Calculated properties

| Formula | Symmetry | Functional | Result |
|---|---|---|---|
| AuCd2 | Immm | PET-OMat-S (machine-learned potential) | unit cell volume 123.4 Å³; number of atoms in the cell 6; volume per atom 20.57 Å³ |
| BaO4RhSr | I4mm | MACE-MPA-0 (machine-learned potential) | volume of the unit cell 211.7 Å³; number of formula units Z 2 |
| RhSc | P4/mmm | BLYP | unit cell volume (Z = 1) 35.06 Å³; volume per atom 17.53 Å³ |
| Ti2WC3 | R-3m | DFT-r2SCAN | cell volume V (hexagonal axes) 364.0 Å³; number of formula units Z 6 |
| Cs2In2O16Te6 | P-1 | r2SCAN+D3 | unit cell volume 466.7 Å³; number of atoms in the cell 26 |
| AgRu | P-6m2 | PET-OMat-S (machine-learned potential) | unit cell volume (Z = 1) 31.24 Å³ |
| CaKO5Re | P4/nmm | DFT-r2SCAN | cell volume V 290.1 Å³; number of atoms in the cell 16; volume per atom 18.13 Å³ |
| GeLaNPd | P4/nmm | rev-vdW-DF2 | unit cell volume (8 atoms) 139.8 Å³ |
| L12 MnPd3 | - | DFT-r2SCAN | unit cell volume (4 atoms) 59.63 Å³ |
| AsIn2P | R3m | GFN1-xTB (tight binding) | cell volume (hexagonal axes) 326.9 Å³; number of formula units Z 3; volume per atom 27.24 Å³ |
| Co3Mn2Si | Cmmm | DFT-r2SCAN | volume of the conventional unit cell (Z = 4) 267.6 Å³; volume per atom 11.15 Å³ |
| BaIrNiGa | R3m | DFT-r2SCAN | cell volume V (hexagonal axes, Z = 3) 267.0 Å³ |
| LaSeSnY | R3m | OFR2 | volume of the unit cell (hexagonal axes) 344.8 Å³; number of formula units Z 3 |
| CdKNaSn | F-43m | DFT-PBEsol | conventional cell volume (16 atoms) 416.8 Å³ |
| AgPS | Pnma | DFT-HSE06 | volume of the unit cell (12 atoms) 251.2 Å³ |
| Ba4Bi3O12Pb | R-3 | DFT-r2SCAN | cell volume (hexagonal axes) 983.4 Å³; number of formula units Z 3 |